We ran PBEsol+DMFT on tetragonal CoNi₂Ga₃ (P4/mmm, No. 123) and found that its electronic heat capacity coefficient is 7.056 mJ/(mol K²).